Simulation summary

YMgFe [Cmcm]
functional: r2SCAN
mean Bader basin volume (Y): 18.2 Å³
mean Bader basin volume (Mg): 22.9 Å³
mean Bader basin volume (Fe): 26.2 Å³

Al2YLa2 [Immm, #71]
functional: r2SCAN
mean Bader basin volume (La): 26.9 Å³
mean Bader basin volume (Y): 22.5 Å³
mean Bader basin volume (Al): 33.0 Å³

ZnTi [Pmma, #51]
functional: r2SCAN
mean Bader basin volume (Ti): 12.5 Å³
mean Bader basin volume (Zn): 18.5 Å³

BiCs3 [Fm-3m, #225]
functional: r2SCAN+rVV10
mean Bader basin volume (Cs): 41.4 Å³
mean Bader basin volume (Bi): 71.6 Å³

Ca2CuSn2 [C2/m]
functional: r2SCAN
mean Bader basin volume (Ca): 15.3 Å³
mean Bader basin volume (Cu): 21.2 Å³
mean Bader basin volume (Sn): 37.4 Å³

C3H6N14O2 [P-1, #2]
functional: r2SCAN+rVV10
mean Bader basin volume (C): 5.8 Å³
mean Bader basin volume (H): 2.4 Å³
mean Bader basin volume (O): 15.3 Å³
mean Bader basin volume (N): 12.2 Å³

TiV2Ni [P4mm]
functional: r2SCAN
mean Bader basin volume (Ti): 10.9 Å³
mean Bader basin volume (V): 13.2 Å³
mean Bader basin volume (Ni): 16.4 Å³

Ag3Br4 [I41/amd, #141]
functional: r2SCAN+rVV10
mean Bader basin volume (Ag): 20.7 Å³
mean Bader basin volume (Br): 32.0 Å³

RhZnLiF6 [P42nm, #102]
functional: r2SCAN
mean Bader basin volume (Li): 2.9 Å³
mean Bader basin volume (Zn): 8.6 Å³
mean Bader basin volume (Rh): 12.0 Å³
mean Bader basin volume (F): 12.8 Å³

TiSe2 [P-3c1, #165]
functional: r2SCAN+rVV10
mean Bader basin volume (Ti): 9.5 Å³
mean Bader basin volume (Se): 28.4 Å³

Sn2La5Si2 [Cmce, #64]
functional: r2SCAN
mean Bader basin volume (La): 25.7 Å³
mean Bader basin volume (Sn): 42.9 Å³
mean Bader basin volume (Si): 32.4 Å³

La4MnSi3O13 [P63]
functional: r2SCAN+U
mean Bader basin volume (La): 18.1 Å³
mean Bader basin volume (Mn): 10.9 Å³
mean Bader basin volume (Si): 2.8 Å³
mean Bader basin volume (O): 14.5 Å³

MoTi2Mg [P4/mmm, #123]
functional: r2SCAN
mean Bader basin volume (Mg): 8.4 Å³
mean Bader basin volume (Ti): 16.2 Å³
mean Bader basin volume (Mo): 28.4 Å³

ThB2C [R-3m, #166]
functional: r2SCAN
mean Bader basin volume (Th): 19.8 Å³
mean Bader basin volume (B): 8.0 Å³
mean Bader basin volume (C): 13.7 Å³

CuPd4La2Si3 [P-4m2, #115]
functional: r2SCAN
mean Bader basin volume (La): 20.8 Å³
mean Bader basin volume (Pd): 20.2 Å³
mean Bader basin volume (Cu): 13.7 Å³
mean Bader basin volume (Si): 15.8 Å³

Rb7H5Se [Cmcm]
functional: r2SCAN+rVV10
mean Bader basin volume (Rb): 32.1 Å³
mean Bader basin volume (H): 21.4 Å³
mean Bader basin volume (Se): 49.8 Å³

Li2B4O7 [I41cd]
functional: r2SCAN
mean Bader basin volume (Li): 3.4 Å³
mean Bader basin volume (B): 1.4 Å³
mean Bader basin volume (O): 14.9 Å³

CaTiVO5 [C2/c]
functional: r2SCAN+U
mean Bader basin volume (Ca): 12.2 Å³
mean Bader basin volume (Ti): 6.8 Å³
mean Bader basin volume (V): 8.3 Å³
mean Bader basin volume (O): 14.2 Å³

ZnRuNiSc [F-43m, #216]
functional: r2SCAN
mean Bader basin volume (Sc): 9.6 Å³
mean Bader basin volume (Ni): 14.7 Å³
mean Bader basin volume (Ru): 19.5 Å³
mean Bader basin volume (Zn): 12.7 Å³

BiPd6Ca [P4/mmm, #123]
functional: r2SCAN
mean Bader basin volume (Ca): 11.3 Å³
mean Bader basin volume (Pd): 17.8 Å³
mean Bader basin volume (Bi): 18.4 Å³

CuPd3Zr8 [P4/mmm, #123]
functional: r2SCAN
mean Bader basin volume (Zr): 17.9 Å³
mean Bader basin volume (Pd): 23.3 Å³
mean Bader basin volume (Cu): 20.0 Å³

Sn4TeSe3 [Pm]
functional: r2SCAN+rVV10
mean Bader basin volume (Sn): 25.0 Å³
mean Bader basin volume (Te): 35.6 Å³
mean Bader basin volume (Se): 30.9 Å³

InCu4Y [F-43m, #216]
functional: r2SCAN
mean Bader basin volume (Y): 14.4 Å³
mean Bader basin volume (Cu): 14.4 Å³
mean Bader basin volume (In): 20.6 Å³

Zr3Mg5 [P4/mmm, #123]
functional: r2SCAN
mean Bader basin volume (Mg): 20.1 Å³
mean Bader basin volume (Zr): 26.9 Å³

brownmillerite Co2Ca2O5 [Pbcm, #57]
functional: r2SCAN+U
mean Bader basin volume (Ca): 11.4 Å³
mean Bader basin volume (Co): 8.8 Å³
mean Bader basin volume (O): 13.3 Å³

VAu8 [I4/mmm]
functional: r2SCAN
mean Bader basin volume (V): 10.7 Å³
mean Bader basin volume (Au): 18.2 Å³

AlY2La [Immm, #71]
functional: r2SCAN
mean Bader basin volume (La): 32.8 Å³
mean Bader basin volume (Y): 25.2 Å³
mean Bader basin volume (Al): 37.8 Å³

Y2Ag2GeSi [P-6m2]
functional: r2SCAN
mean Bader basin volume (Y): 16.0 Å³
mean Bader basin volume (Ag): 22.3 Å³
mean Bader basin volume (Ge): 24.9 Å³
mean Bader basin volume (Si): 24.4 Å³

RhNi6W [I4/mmm, #139]
functional: r2SCAN
mean Bader basin volume (W): 13.0 Å³
mean Bader basin volume (Ni): 10.9 Å³
mean Bader basin volume (Rh): 14.2 Å³

Pb3Na2Cl8 [C2/m, #12]
functional: r2SCAN+rVV10
mean Bader basin volume (Na): 9.7 Å³
mean Bader basin volume (Pb): 24.1 Å³
mean Bader basin volume (Cl): 35.3 Å³

Ni2PdB [Cmcm]
functional: r2SCAN
mean Bader basin volume (Ni): 9.9 Å³
mean Bader basin volume (Pd): 14.3 Å³
mean Bader basin volume (B): 7.0 Å³

CrIn2F6 [P-1, #2]
functional: r2SCAN+U
mean Bader basin volume (In): 16.1 Å³
mean Bader basin volume (Cr): 10.9 Å³
mean Bader basin volume (F): 13.8 Å³